Simulation summary

ordered Sn$_{0.5}$Ge$_{0.5}$O$_{2}$ [I4$_{1}$md], 300 K by r²SCAN → lattice thermal conductivity (k$_{L}$) 17 W/mK, lattice thermal conductivity κ$_{pure}$ of isotopically pure material 18 W/mK, lattice thermal conductivity at a grain size of 100 nm 10 W/mK, thermal diffusivity of the lattice 6.2 mm²/s, C$_{V}$ 2.77 MJ/(m³ K), heat-capacity-weighted anharmonic phonon linewidth as a percentage of frequency 1.3
Au1 P1 [Imma], 600 K by r²SCAN → a-axis lattice thermal conductivity 5.6 W/mK, lattice contribution to the b-axis thermal conductivity 9.0 W/mK, lattice thermal conductivity κ$_{l}$ in the c direction 3.1 W/mK
La1 O8 Rb1 W2 [C2/m], 600 K by r²SCAN → a-axis lattice thermal conductivity 1.4 W/mK, lattice contribution to the b-axis thermal conductivity 1.4 W/mK, lattice thermal conductivity κ$_{l}$ in the c direction 1.4 W/mK
La2 O5 Si1 [C2/c], 300 K by r²SCAN → lattice thermal conductivity (k$_{L}$) 1.6 W/mK, lattice thermal conductivity κ$_{pure}$ of isotopically pure material 1.6 W/mK, lattice thermal conductivity at a grain size of 100 nm 1.4 W/mK, thermal diffusivity of the lattice 0.84 mm²/s, C$_{V}$ 1.92 MJ/(m³ K), heat-capacity-weighted anharmonic phonon linewidth as a percentage of frequency 3.2
Be1 P2 [P2$_{1}$/c], 300 K by r²SCAN → lattice thermal conductivity (k$_{L}$) 84 W/mK, lattice thermal conductivity κ$_{pure}$ of isotopically pure material 84 W/mK, lattice thermal conductivity at a grain size of 100 nm 20 W/mK, thermal diffusivity of the lattice 45 mm²/s, C$_{V}$ 1.87 MJ/(m³ K), heat-capacity-weighted anharmonic phonon linewidth as a percentage of frequency 0.25
Cr1 F5 Mn1 [C2/c], 300 K by r²SCAN+U → lattice thermal conductivity (k$_{L}$) 2.0 W/mK, lattice thermal conductivity κ$_{pure}$ of isotopically pure material 2.0 W/mK, lattice thermal conductivity at a grain size of 100 nm 1.9 W/mK, thermal diffusivity of the lattice 0.75 mm²/s, C$_{V}$ 2.67 MJ/(m³ K), heat-capacity-weighted anharmonic phonon linewidth as a percentage of frequency 7.9
RbSb2 [C2/m], at 300 K by r²SCAN+rVV10 → lattice thermal conductivity (k$_{L}$) 0.86 W/mK, lattice thermal conductivity κ$_{pure}$ of isotopically pure material 0.86 W/mK, lattice thermal conductivity at a grain size of 100 nm 0.71 W/mK, thermal diffusivity of the lattice 0.85 mm²/s, C$_{V}$ 1.01 MJ/(m³ K), heat-capacity-weighted anharmonic phonon linewidth as a percentage of frequency 2.6
Li2 O2 Pd1 [Immm], 600 K by r²SCAN → lattice thermal conductivity (k$_{L}$) 9.3 W/mK, lattice thermal conductivity κ$_{pure}$ of isotopically pure material 9.5 W/mK, lattice thermal conductivity at a grain size of 100 nm 6.8 W/mK, thermal diffusivity of the lattice 2.5 mm²/s, C$_{V}$ 3.72 MJ/(m³ K), heat-capacity-weighted anharmonic phonon linewidth as a percentage of frequency 4.8
BaP2O6 [P21/c], at 600 K by r²SCAN → a-axis lattice thermal conductivity 0.67 W/mK
Ba4In2Te2Se5 [P4/mbm], at 300 K by r²SCAN+rVV10 → lattice thermal conductivity (k$_{L}$) 1.0 W/mK, lattice thermal conductivity κ$_{pure}$ of isotopically pure material 1.0 W/mK, lattice thermal conductivity at a grain size of 100 nm 0.79 W/mK, thermal diffusivity of the lattice 0.81 mm²/s, C$_{V}$ 1.25 MJ/(m³ K), heat-capacity-weighted anharmonic phonon linewidth as a percentage of frequency 1.8
B2 C6 Ca1 [Fmm2], 600 K by r²SCAN → a-axis lattice thermal conductivity 63 W/mK, lattice contribution to the b-axis thermal conductivity 4.5 W/mK, lattice thermal conductivity κ$_{l}$ in the c direction 55 W/mK
Gd2Si2O7 [P-1], at 300 K by r²SCAN → a-axis lattice thermal conductivity 1.8 W/mK, lattice contribution to the b-axis thermal conductivity 1.9 W/mK, lattice thermal conductivity κ$_{l}$ in the c direction 1.4 W/mK
CaNb2O6 [Pbcn], at 300 K by r²SCAN → a-axis lattice thermal conductivity 3.1 W/mK, lattice contribution to the b-axis thermal conductivity 3.0 W/mK, lattice thermal conductivity κ$_{l}$ in the c direction 5.8 W/mK
Sr2LaPtO6 [P21/c], at 600 K by r²SCAN → a-axis lattice thermal conductivity 1.3 W/mK, lattice contribution to the b-axis thermal conductivity 1.3 W/mK, lattice thermal conductivity κ$_{l}$ in the c direction 1.4 W/mK
Mg2 Sb2 Zn1 [Ibam], 300 K by r²SCAN (remark: metallic, and in good metals electrons carry most of the heat; the lattice part leaves out scattering by electrons, so may be too high) → lattice thermal conductivity (k$_{L}$) 1.3 W/mK, lattice thermal conductivity κ$_{pure}$ of isotopically pure material 1.3 W/mK, lattice thermal conductivity at a grain size of 100 nm 0.99 W/mK, thermal diffusivity of the lattice 0.80 mm²/s, C$_{V}$ 1.66 MJ/(m³ K), heat-capacity-weighted anharmonic phonon linewidth as a percentage of frequency 7.0
Fe2 O5 Ti1 [C2/c], 600 K by r²SCAN+U → lattice thermal conductivity (k$_{L}$) 3.0 W/mK, lattice thermal conductivity κ$_{pure}$ of isotopically pure material 3.0 W/mK, lattice thermal conductivity at a grain size of 100 nm 2.7 W/mK, thermal diffusivity of the lattice 0.82 mm²/s, C$_{V}$ 3.66 MJ/(m³ K), heat-capacity-weighted anharmonic phonon linewidth as a percentage of frequency 7.5
In4Te3 [Pnnm], at 300 K by r²SCAN+rVV10 → a-axis lattice thermal conductivity 0.61 W/mK, lattice contribution to the b-axis thermal conductivity 0.49 W/mK, lattice thermal conductivity κ$_{l}$ in the c direction 0.90 W/mK
SrUO4 [R-3m], at 600 K by r²SCAN → lattice thermal conductivity (k$_{L}$) 4.2 W/mK, lattice thermal conductivity κ$_{pure}$ of isotopically pure material 4.3 W/mK, lattice thermal conductivity at a grain size of 100 nm 3.5 W/mK, thermal diffusivity of the lattice 1.5 mm²/s, C$_{V}$ 2.84 MJ/(m³ K), heat-capacity-weighted anharmonic phonon linewidth as a percentage of frequency 4.1
K1 Pr1 Se4 Si1 [P2$_{1}$], 300 K by r²SCAN+rVV10 → lattice thermal conductivity (k$_{L}$) 0.70 W/mK, lattice thermal conductivity κ$_{pure}$ of isotopically pure material 0.71 W/mK, lattice thermal conductivity at a grain size of 100 nm 0.59 W/mK, thermal diffusivity of the lattice 0.51 mm²/s, C$_{V}$ 1.36 MJ/(m³ K), heat-capacity-weighted anharmonic phonon linewidth as a percentage of frequency 2.9
Ag1 O8 W2 Y1 [P2/c], 300 K by r²SCAN → a-axis lattice thermal conductivity 1.4 W/mK, lattice contribution to the b-axis thermal conductivity 0.85 W/mK, lattice thermal conductivity κ$_{l}$ in the c direction 1.2 W/mK
Se3 Ti1 [P2$_{1}$/m], 600 K by r²SCAN+rVV10 → lattice contribution to the b-axis thermal conductivity 3.2 W/mK
Ca4 O6 Rh1 [R-3c], 300 K by r²SCAN → lattice thermal conductivity (k$_{L}$) 4.5 W/mK, lattice thermal conductivity κ$_{pure}$ of isotopically pure material 4.5 W/mK, lattice thermal conductivity at a grain size of 100 nm 3.6 W/mK, thermal diffusivity of the lattice 1.7 mm²/s, C$_{V}$ 2.70 MJ/(m³ K), heat-capacity-weighted anharmonic phonon linewidth as a percentage of frequency 2.1
ε-Bi$_{2}$O$_{3}$ [Pccn], 300 K by r²SCAN → lattice thermal conductivity (k$_{L}$) 1.7 W/mK, lattice thermal conductivity κ$_{pure}$ of isotopically pure material 1.7 W/mK, lattice thermal conductivity at a grain size of 100 nm 1.4 W/mK, thermal diffusivity of the lattice 0.91 mm²/s, C$_{V}$ 1.90 MJ/(m³ K), heat-capacity-weighted anharmonic phonon linewidth as a percentage of frequency 4.4
α-Zn$_{3}$(PO$_{4}$)$_{2}$, 600 K by r²SCAN → a-axis lattice thermal conductivity 1.4 W/mK, lattice contribution to the b-axis thermal conductivity 1.3 W/mK, lattice thermal conductivity κ$_{l}$ in the c direction 1.1 W/mK